Calculated properties

Mg2NiNb2O8 in C2/c
functional: r2SCAN+U
elastic stiffness constant C<sub>44</sub>: 83.0 GPa
elastic stiffness constant C<sub>55</sub>: 64.1 GPa
elastic stiffness constant C<sub>66</sub>: 61.4 GPa
elastic stiffness constant C<sub>15</sub>: -13.8 GPa
elastic stiffness constant C<sub>25</sub>: -5.3 GPa
elastic stiffness constant C<sub>35</sub>: -27.7 GPa

LaMn<sub>2</sub>B<sub>2</sub> in I4/mmm
functional: r²SCAN
elastic stiffness constant C<sub>11</sub>: 213 GPa
elastic stiffness constant C<sub>12</sub>: 89.1 GPa
elastic stiffness constant C<sub>13</sub>: 73.8 GPa
elastic stiffness constant C<sub>33</sub>: 158 GPa
elastic stiffness constant C<sub>44</sub>: 50.9 GPa
elastic stiffness constant C<sub>66</sub>: 97.4 GPa

half-Heusler TiPtSn in F-43m
functional: r²SCAN
elastic stiffness constant C<sub>11</sub>: 220 GPa
elastic stiffness constant C<sub>12</sub>: 117 GPa
elastic stiffness constant C<sub>44</sub>: 72.4 GPa

BaZnO2 in Pnma
functional: r²SCAN
elastic stiffness constant C<sub>11</sub>: 110 GPa
elastic stiffness constant C<sub>12</sub>: 54.4 GPa
elastic stiffness constant C<sub>13</sub>: 58.5 GPa
elastic stiffness constant C<sub>22</sub>: 159 GPa
elastic stiffness constant C<sub>23</sub>: 57.1 GPa
elastic stiffness constant C<sub>33</sub>: 110 GPa

Sr<sub>3</sub>TaO<sub>6</sub> in P2<sub>1</sub>/c
functional: r²SCAN
elastic stiffness constant C<sub>11</sub>: 175 GPa
elastic stiffness constant C<sub>12</sub>: 86.5 GPa
elastic stiffness constant C<sub>13</sub>: 72.5 GPa
elastic stiffness constant C<sub>22</sub>: 177 GPa
elastic stiffness constant C<sub>23</sub>: 64.6 GPa
elastic stiffness constant C<sub>33</sub>: 159 GPa

Cu3Au-type Pt<sub>3</sub>Cd
functional: r²SCAN
elastic stiffness constant C<sub>11</sub>: 259 GPa
elastic stiffness constant C<sub>12</sub>: 187 GPa
elastic stiffness constant C<sub>44</sub>: 73.8 GPa

ZnMn<sub>3</sub>O<sub>10</sub> in P1
functional: r2SCAN+U+rVV10
elastic stiffness constant C<sub>45</sub>: 0.0 GPa

ScHfZr<sub>4</sub>Ge<sub>4</sub> in P4/m
functional: r²SCAN
elastic stiffness constant C<sub>16</sub>: -2.0 GPa

PdSi<sub>3</sub>P<sub>2</sub> in P1
functional: r²SCAN
elastic stiffness constant C<sub>24</sub>: -23.9 GPa
elastic stiffness constant C<sub>25</sub>: -23.8 GPa
elastic stiffness constant C<sub>26</sub>: 9.0 GPa
elastic stiffness constant C<sub>34</sub>: 14.6 GPa
elastic stiffness constant C<sub>35</sub>: 17.3 GPa
elastic stiffness constant C<sub>36</sub>: -6.7 GPa

MgPd3Ga2 in P-3m1
functional: r²SCAN
elastic stiffness constant C<sub>11</sub>: 211 GPa
elastic stiffness constant C<sub>12</sub>: 118 GPa
elastic stiffness constant C<sub>13</sub>: 92.3 GPa
elastic stiffness constant C<sub>33</sub>: 222 GPa
elastic stiffness constant C<sub>44</sub>: 30.1 GPa
elastic stiffness constant C<sub>14</sub>: 22.0 GPa

Ba<sub>3</sub>Al<sub>2</sub>Sn<sub>2</sub> in Immm
functional: r²SCAN
elastic stiffness constant C<sub>11</sub>: 79.7 GPa
elastic stiffness constant C<sub>12</sub>: 14.8 GPa
elastic stiffness constant C<sub>13</sub>: 17.2 GPa
elastic stiffness constant C<sub>22</sub>: 58.6 GPa
elastic stiffness constant C<sub>23</sub>: 19.2 GPa
elastic stiffness constant C<sub>33</sub>: 61.6 GPa

Bi<sub>2</sub>CuVO<sub>7</sub> in P-1
functional: r²SCAN
elastic stiffness constant C<sub>44</sub>: 34.9 GPa
elastic stiffness constant C<sub>55</sub>: 36.9 GPa
elastic stiffness constant C<sub>66</sub>: 45.2 GPa
elastic stiffness constant C<sub>14</sub>: -0.8 GPa
elastic stiffness constant C<sub>15</sub>: 30.3 GPa
elastic stiffness constant C<sub>16</sub>: 5.5 GPa

Gd<sub>5</sub>Ru<sub>2</sub>O<sub>12</sub> in C2/m
functional: r²SCAN
elastic stiffness constant C<sub>11</sub>: 293 GPa
elastic stiffness constant C<sub>12</sub>: 99.8 GPa
elastic stiffness constant C<sub>13</sub>: 117 GPa
elastic stiffness constant C<sub>22</sub>: 269 GPa
elastic stiffness constant C<sub>23</sub>: 105 GPa
elastic stiffness constant C<sub>33</sub>: 250 GPa

Nd<sub>2</sub>Re<sub>3</sub>B<sub>6</sub> in C2/c
functional: r²SCAN
elastic stiffness constant C<sub>46</sub>: -10.6 GPa

Y<sub>2</sub>PTe in R-3m
functional: r2SCAN+rVV10
elastic stiffness constant C<sub>11</sub>: 145 GPa
elastic stiffness constant C<sub>12</sub>: 37.6 GPa
elastic stiffness constant C<sub>13</sub>: 53.4 GPa
elastic stiffness constant C<sub>33</sub>: 131 GPa
elastic stiffness constant C<sub>44</sub>: 65.5 GPa
elastic stiffness constant C<sub>14</sub>: 21.9 GPa

ZrFeRh<sub>4</sub>Zn<sub>2</sub> in P4/mmm
functional: r²SCAN
elastic stiffness constant C<sub>11</sub>: 321 GPa
elastic stiffness constant C<sub>12</sub>: 118 GPa
elastic stiffness constant C<sub>13</sub>: 157 GPa
elastic stiffness constant C<sub>33</sub>: 286 GPa
elastic stiffness constant C<sub>44</sub>: 105 GPa
elastic stiffness constant C<sub>66</sub>: 69.7 GPa

V<sub>5</sub>Mo<sub>2</sub>Al<sub>2</sub> in P-1
functional: r²SCAN
elastic stiffness constant C<sub>44</sub>: 46.5 GPa
elastic stiffness constant C<sub>55</sub>: 69.1 GPa
elastic stiffness constant C<sub>66</sub>: 53.9 GPa
elastic stiffness constant C<sub>15</sub>: 13.3 GPa

Zr2Mn4P3 in P-62m
functional: r²SCAN
elastic stiffness constant C<sub>11</sub>: 260 GPa
elastic stiffness constant C<sub>12</sub>: 65.0 GPa
elastic stiffness constant C<sub>13</sub>: 117 GPa
elastic stiffness constant C<sub>33</sub>: 235 GPa
elastic stiffness constant C<sub>44</sub>: 133 GPa

Ba<sub>4</sub>LaSn<sub>3</sub>O<sub>12</sub> in Im-3m
functional: r²SCAN
elastic stiffness constant C<sub>11</sub>: 254 GPa
elastic stiffness constant C<sub>12</sub>: 73.8 GPa
elastic stiffness constant C<sub>44</sub>: 57.8 GPa

Hg3O2(SO4) in P31
functional: r²SCAN
elastic stiffness constant C<sub>15</sub>: -2.1 GPa

CsDySiS<sub>4</sub> in P2<sub>1</sub>2<sub>1</sub>2<sub>1</sub>
functional: r2SCAN+rVV10
elastic stiffness constant C<sub>44</sub>: 12.0 GPa
elastic stiffness constant C<sub>55</sub>: 7.0 GPa
elastic stiffness constant C<sub>66</sub>: 17.2 GPa

NiPdGe<sub>2</sub> in Pmc2<sub>1</sub>
functional: r²SCAN
elastic stiffness constant C<sub>44</sub>: 98.2 GPa
elastic stiffness constant C<sub>55</sub>: 89.1 GPa
elastic stiffness constant C<sub>66</sub>: 71.6 GPa

Cu<sub>7</sub>Ag in R-3m
functional: r²SCAN
elastic stiffness constant C<sub>11</sub>: 237 GPa
elastic stiffness constant C<sub>12</sub>: 116 GPa
elastic stiffness constant C<sub>13</sub>: 98.9 GPa
elastic stiffness constant C<sub>33</sub>: 249 GPa
elastic stiffness constant C<sub>44</sub>: 42.9 GPa
elastic stiffness constant C<sub>14</sub>: -24.9 GPa

AgAlSiTe<sub>4</sub> in I-4
functional: r2SCAN+rVV10 and r2SCAN
elastic stiffness constant C<sub>16</sub>: 0.3 GPa